- Mg2MnHfO6 (R3): r²SCAN + SOC magnetic anisotropy energy density -0.015 MJ/m³, anisotropy energy E$_{ani}$ -0.010 meV per magnetic atom, magnetization due to electron spin 0.34 T
- Cr$_8$N (#136): r²SCAN + SOC magnetic anisotropy energy density 0.13 MJ/m³, anisotropy energy E$_{ani}$ 0.011 meV per magnetic atom
- Al$_2$CrS$_4$ (#82): r²SCAN + SOC magnetic anisotropy energy density 0.41 MJ/m³, anisotropy energy E$_{ani}$ 0.39 meV per magnetic atom
- CaMnO$_3$ (#140): r²SCAN + SOC magnetic anisotropy energy density 0.15 MJ/m³, anisotropy energy E$_{ani}$ 0.048 meV per magnetic atom
- InAlIrO6 (P-31c): r²SCAN + SOC magnetic anisotropy energy density 16.3 MJ/m³, anisotropy energy E$_{ani}$ 10 meV per magnetic atom
- KOsF$_6$ (#148): r²SCAN + SOC magnetic anisotropy energy density -8.72 MJ/m³, anisotropy energy E$_{ani}$ -6.4 meV per magnetic atom
- O1-CoO$_2$ (#164): r²SCAN + SOC magnetic anisotropy energy density 0.65 MJ/m³, anisotropy energy E$_{ani}$ 0.12 meV per magnetic atom
- MnPd2Zn (P4/mmm): r²SCAN + SOC magnetic anisotropy energy density -0.35 MJ/m³, anisotropy energy E$_{ani}$ -0.13 meV per magnetic atom, magnetization due to electron spin 0.95 T